Computed values

PBEsol run on CoPt₂Cu₂ (P3̄m1, trigonal), +1.2% uniaxial strain along [0001] finished: lattice parameter along the a axis = 2.657 Å, c lattice constant = 10.65 Å, mass per unit volume = 14.70 g/cc, mean distance to the closest neighbouring atom = 2.578 Å, shortest Pt–neighbor distance in the first coordination shell = 2.618 Å, distance from Pt to its farthest first-shell neighbor = 2.684 Å